Calculated properties

Mg4TeSe3 (R3m); r²SCAN and r²SCAN+rVV10; electronic permittivity 4.48; ionic permittivity 2.40; refractive index 2.12; birefringence 0.006; reflectance below the gap 0.128; electronic polarisability 28.5 Å³ per formula unit
CsNa2Cl3·2H2O (C2/c); DFT-HSE06; electronic permittivity 2.36; refractive index 1.54; birefringence 0.033; reflectance below the gap 0.045; electronic polarisability 15.6 Å³ per formula unit
InRhO3 (Pnma); DFT-HSE06; electronic permittivity 6.44; refractive index 2.54; birefringence 0.032; reflectance below the gap 0.189; electronic polarisability 8.49 Å³ per formula unit
chalcopyrite SnBeN2; DFT-HSE06; electronic permittivity 5.79; refractive index 2.41; birefringence 0.038; reflectance below the gap 0.170; electronic polarisability 6.46 Å³ per formula unit